DFT results

[r2SCAN+rVV10] C9H9N5O (P-1): electrons per atom (filled shells, C 2p) = 2.6, band centre from the valence band top (filled shells, C 2p) = -5.38 eV, electrons per atom (filled shells, H 1s) = 0.6, band centre from the valence band top (filled shells, H 1s) = -6.88 eV, electrons per atom (filled shells, O 2p) = 4.7, band centre from the valence band top (filled shells, O 2p) = -3.79 eV
[r2SCAN+U shifted to the HSE06 gap] MgMn2O4 (Cm): calculated onset above band gap = 0.29 eV, onset of direct absorption at 10 per μm = 3.09 eV, direct absorption at 589 nm = 0.00 per μm, efficiency of an ideal solar cell 0.5 μm thick by direct absorption = 12.6 %